First-principles data

intermetallic Li2BaBi2 (I4/mmm, tetragonal) by DFT-r2SCAN -> D_calc 6.65 g/cm³, signed distance to the hull of all other phases (positive above) -19 meV atom⁻¹, cohesive energy E_c 2.78 eV/atom, density of states at the Fermi level 0.37 per eV per atom
rhombohedral chromium(III) chloride (R-3, rhombohedral) by r²SCAN+rVV10 -> D_calc 2.98 g/cm³, signed distance to the hull of all other phases (positive above) -302 meV atom⁻¹, cohesive energy E_c 3.51 eV/atom; vs observed: CrCl3 (hexagonal): density = 2.87 g/cm³ (298 K); CrCl3 (phase not stated): cohesive energy = 3.19 eV per atom (heats of formation)
bismuthinite (bismuth sulfide) (Pnma, orthorhombic) by DFT-PBEsol -> D_calc 7.04 g/cm³; vs observed: density = 6.8 g/cm³ (bismuthinite)
I6Nb2Se (Cc, monoclinic) by r²SCAN+rVV10 -> D_calc 5.18 g/cm³, signed distance to the hull of all other phases (positive above) 39 meV atom⁻¹, cohesive energy E_c 3.39 eV/atom
intermetallic K2CdIn2Bi4 (Cmce, orthorhombic) by r²SCAN+rVV10 -> D_calc 7.35 g/cm³, cohesive energy E_c 2.35 eV/atom, density of states at the Fermi level 0.288 per eV per atom
stumpflite (PtSb) by DFT-PBEsol -> D_calc 12.77 g/cm³, nearest-neighbor distance averaged over all atoms 2.750 Å, lattice parameter a 4.174 Å, unit cell dimension c 5.461 Å, mean distance between the antimony site and the 6 closest atoms 2.770 Å; vs observed: a = 4.13, c = 5.472 Å (NiAs type)
RbAlO2 (P212121) by DFT-PBE -> D_calc 3.74 g/cm³, signed distance to the hull of all other phases (positive above) -147 meV atom⁻¹, cohesive energy E_c 5.12 eV/atom
LiMn5O6 (lithium manganese oxide) (P-1, triclinic) by r²SCAN+U -> D_calc 5.05 g/cm³, signed distance to the hull of all other phases (positive above) 14 meV atom⁻¹, density of states at the Fermi level 0.08 per eV per atom
diborane (B2H6) (P2_1/c, monoclinic), nonmagnetic calculation by DFT-PBE -> D_calc 0.43 g/cm³, cohesive energy E_c 3.30 eV/atom; vs observed: B2H6 (phase not stated): density = 0.577 g/cm³ (90 K)
intermetallic Ca4Cu3Zn5 (Pm, monoclinic) by DFT-r2SCAN -> D_calc 4.77 g/cm³, signed distance to the hull of all other phases (positive above) 11 meV atom⁻¹, cohesive energy E_c 2.51 eV/atom, density of states at the Fermi level 0.51 per eV per atom
GdPdP (gadolinium palladium phosphide) (P6_3/mmc, hexagonal) by DFT-r2SCAN -> D_calc 8.49 g/cm³, signed distance to the hull of all other phases (positive above) -39 meV atom⁻¹, cohesive energy E_c 5.19 eV/atom, density of states at the Fermi level 0.28 per eV per atom
YbNiH6 (ytterbium nickel hydride) (R-3m, rhombohedral) by DFT-r2SCAN -> D_calc 6.33 g/cm³, cohesive energy E_c 2.83 eV/atom, density of states at the Fermi level 0.319 per eV per atom
intermetallic MgHfIr2 (Fm-3m, cubic) by DFT-PBEsol -> D_calc 15.44 g/cm³, density of states at the Fermi level 0.07 per eV per atom
CuPt-ordered In0.5Ga0.5P by r²SCAN+rVV10 -> D_calc 4.50 g/cm³, signed distance to the hull of all other phases (positive above) 41 meV atom⁻¹, cohesive energy E_c 3.59 eV/atom
barium cobalt orthosilicate (BaCoSiO4) (Cc, monoclinic) by r²SCAN+U -> D_calc 4.55 g/cm³, signed distance to the hull of all other phases (positive above) 2 meV atom⁻¹
Zr3SiO8 (I-42m) by DFT-r2SCAN -> D_calc 5.53 g/cm³, cohesive energy E_c 7.24 eV/atom
LiInF4 (P3) by DFT-r2SCAN -> D_calc 4.46 g/cm³, signed distance to the hull of all other phases (positive above) 44 meV atom⁻¹, cohesive energy E_c 4.15 eV/atom
CNSCl (P21) by r²SCAN+D4 -> D_calc 1.84 g/cm³, signed distance to the hull of all other phases (positive above) 456 meV atom⁻¹
MgHf2S3 (magnesium hafnium sulfide) (R3m, rhombohedral) by DFT-r2SCAN -> D_calc 7.71 g/cm³, cohesive energy E_c 5.48 eV/atom, density of states at the Fermi level 0.038 per eV per atom
intermetallic LiRuSn4 (I4/mcm, tetragonal) by DFT-r2SCAN -> D_calc 7.80 g/cm³, cohesive energy E_c 3.71 eV/atom, density of states at the Fermi level 0.37 per eV per atom
KCl9 (potassium chloride) (Cmmm, orthorhombic) by DFT-r2SCAN -> D_calc 1.60 g/cm³, cohesive energy E_c 1.71 eV/atom
sodium carbide (Na2C2) (I4_1/amd, tetragonal) by DFT-r2SCAN -> D_calc 1.16 g/cm³, signed distance to the hull of all other phases (positive above) 256 meV atom⁻¹, cohesive energy E_c 4.09 eV/atom; vs observed: Na2C2 (tetragonal, I41/acd): density = 1.575 g/cm³
BaLuF5 (barium lutetium fluoride) (P4/nbm, tetragonal) by DFT-r2SCAN -> D_calc 7.01 g/cm³, signed distance to the hull of all other phases (positive above) 28 meV atom⁻¹, cohesive energy E_c 5.85 eV/atom
bismuth indate (BiInO3) (R3c, rhombohedral) by DFT-r2SCAN -> D_calc 8.52 g/cm³, signed distance to the hull of all other phases (positive above) 31 meV atom⁻¹, cohesive energy E_c 4.18 eV/atom
RbLuCdF6 (P-3) by DFT-r2SCAN -> D_calc 6.26 g/cm³, cohesive energy E_c 4.71 eV/atom
intermetallic Li3MgPdAu3 (R-3m, rhombohedral) by DFT-r2SCAN -> D_calc 10.16 g/cm³, signed distance to the hull of all other phases (positive above) 39 meV atom⁻¹, density of states at the Fermi level 0.23 per eV per atom
CsCoO2 (cesium cobalt oxide) (Fdd2, orthorhombic) by r²SCAN+U -> D_calc 5.18 g/cm³
K2MnPdF6 (potassium manganese palladium fluoride) (P4/mmm, tetragonal) by r²SCAN+U -> D_calc 3.89 g/cm³, signed distance to the hull of all other phases (positive above) 57 meV atom⁻¹
SrAgSb (strontium silver antimonide) (P6_3/mmc, hexagonal) by DFT-r2SCAN -> D_calc 6.14 g/cm³, signed distance to the hull of all other phases (positive above) -99 meV atom⁻¹, cohesive energy E_c 3.28 eV/atom
RbOH·2H2O (P4mm, tetragonal) by r²SCAN+D3 -> D_calc 2.67 g/cm³, signed distance to the hull of all other phases (positive above) -15 meV atom⁻¹
MnV2O7 (manganese vanadium oxide) (C2, monoclinic) by r²SCAN+U -> D_calc 3.59 g/cm³
CuFeCl4 (copper iron chloride) (P-42c, tetragonal) by r²SCAN+rVV10 -> D_calc 3.10 g/cm³, signed distance to the hull of all other phases (positive above) -43 meV atom⁻¹, cohesive energy E_c 3.40 eV/atom